DFT results

Task: estimate the r2SCAN result for the (100) surface plane of Na3CuTa4O12 [P-4m2, no. 115].
Answer: surface ionization potential (IP) 3.5 eV

Q: What does r²SCAN+rVV10 give for the (0001) surface plane of Mg3BiSb [P3m1, no. 156] (terminated by half a layer of Mg, with Bi beneath, from the bulk band edges)?
A: The surface ionization potential (IP) is 3.8 eV.

Task: estimate the r2SCAN result for the (100) surface of jeppeite (K2Ti6O13) [C2/m] (ending in half a plane of O over K, from the bulk band edges).
Answer: surface ionization potential (IP) 6.2 eV

Task: estimate the HSE12 result for a (001) surface slab of AgBS2 (about 9 Å thick (on the ordered crystal's own axes), with Se for the outermost S).
Answer: ionization potential (IP) 6.8 eV